Formula & Space group & Case & Functional & Result \\
\hline
Sr2(CN2)F2 & P-3m1 & - & hybrid DFT (HSE06) & calculated minimum vertical gap between the valence and conduction bands 5.05 eV; calculated Eg (with SOC) 5.04 eV \\
Au4Ti3Zr & P4mm, no. 99 & - & DFT (r2SCAN) & Zr 4d partial density of states at the Fermi level per eV per Zr atom 0.46; Ti 3d partial density of states at the Fermi level per eV per Ti atom 0.75; Au 5d partial density of states at the Fermi level per eV per Au atom 0.050 \\
La2BiO2(101) (I4/mmm)/ZrO2(110) (P2_1/c) & - & - & r2SCAN+rVV10 & shortest interatomic distance across the interface 2.01 angstrom; interface dipole barrier -0.27 eV \\
BaGa2MgPd2 & P-3m1, no. 164 & - & DFT (r2SCAN) & σ_abs/V for a small spherical nanoparticle in water at λ = 400–700 nm 33 μm²/μm³; σ_abs/V for a small spherical nanoparticle in water at λ = 700–1350 nm 5.0 μm²/μm³ \\
Hf3P3Pd4 & Pnma, no. 62 & (101) surface, P-terminated, with Pd and Hf beneath and, on the other side, P-terminated, with Hf beneath & DFT (r2SCAN) & averaged surface energy E_surf 1.59 J m-2; half the trace of the mean surface stress tensor (tensile positive) 1.3 N/m \\
IrPtRh & P4/nmm, no. 129 & - & DFT (r2SCAN) & E_form -0.03 eV atom⁻¹ \\
Ag2CaP2Sr & P-3m1, no. 164 & at a temperature of 300 K & DFT (r2SCAN) & third-order anharmonic force in classically sampled thermal configurations as a percent of the harmonic force 21; four-phonon percentage of the total scattering rate of heat-carrying phonons 14; percentage of κ_lat carried by phonon coherences 5 \\
Br6NaPuRb2 & P2_1/c, no. 14 & - & r2SCAN+U & Pu-projected spin moment magnitude from a calculation with spin-orbit coupling 4.65 Bohr magnetons; total spin magnetic moment with spin-orbit coupling 4.86 μB per formula unit \\
BiNdPd & F-43m, no. 216 & n-type carriers & hybrid DFT (HSE06) & Seebeck coefficient at 600 K and a carrier concentration of 1e+18 cm⁻³ -2 μV/K; Seebeck coefficient at 600 K and a carrier concentration of 1e+19 cm⁻³ -348 μV/K; Seebeck coefficient at 600 K and a carrier concentration of 1e+20 cm⁻³ -246 μV/K; Seebeck coefficient at 600 K and a carrier concentration of 1e+21 cm⁻³ -79 μV/K \\
C4CuSc8 & I4/m, no. 87 & - & DFT (r2SCAN) & E_form -0.45 eV atom⁻¹ \\
CoNb2O9Sr3 & C2/m, no. 12 & - & r2SCAN+U & electric field gradient (EFG) Vzz at cobalt nuclei 10.9 ×10²¹ V/m²; Co-site field-gradient asymmetry parameter 0.10; unsigned quadrupole coupling constant (QCC) of Co 110 MHz; highest zero-field quadrupole resonance frequency of the Co nuclei 23.6 MHz; electric field gradient (EFG) Vzz at niobium nuclei 1.07 ×10²¹ V/m²; Nb-site field-gradient asymmetry parameter 0.35 \\
FI3PdRb2 & Amm2, no. 38 & - & r2SCAN+rVV10 & electric field gradient (EFG) Vzz at rubidium nuclei 2.93 ×10²¹ V/m²; Rb-site field-gradient asymmetry parameter 0.70; unsigned quadrupole coupling constant (QCC) of Rb 9.46 MHz; highest zero-field quadrupole resonance frequency of the Rb nuclei 5.10 MHz; electric field gradient (EFG) Vzz at fluorine nuclei 10.2 ×10²¹ V/m²; F-site field-gradient asymmetry parameter 0.23 \\
alpha-aluminium fluoride & R-3c, no. 167 & substitutional O impurity at the F site & hybrid DFT (HSE06) & (0/1+) charge transition level above the VBM 1.82 eV; donor ionization energy (0/1+) 8.70 eV; acceptor ionization energy (1-/0) 5.19 eV; (1-/0) charge transition level below the CBM 5.33 eV \\
KAlF4 & P4/mbm & - & DFT (r2SCAN) & electric field gradient (EFG) Vzz at potassium nuclei 0.46 ×10²¹ V/m²; K-site field-gradient asymmetry parameter 0.14; unsigned quadrupole coupling constant (QCC) of K 0.670 MHz; highest zero-field quadrupole resonance frequency of the K nuclei 0.336 MHz; electric field gradient (EFG) Vzz at aluminum nuclei -2.31 ×10²¹ V/m²; Al-site field-gradient asymmetry parameter 0.00 \\
Pt6ThY & P4/mmm, no. 123 & - & DFT (r2SCAN) & Y 4d partial density of states at the Fermi level per eV per Y atom 0.15; Th 6d partial density of states at the Fermi level per eV per Th atom 0.15; Th 5f partial density of states at the Fermi level per eV per Th atom 0.046; Pt 5d partial density of states at the Fermi level per eV per Pt atom 0.36 \\
Ni3SbSn2 & P6/mmm, no. 191 & - & rSCAN & calculated E_gap 0.00 eV \\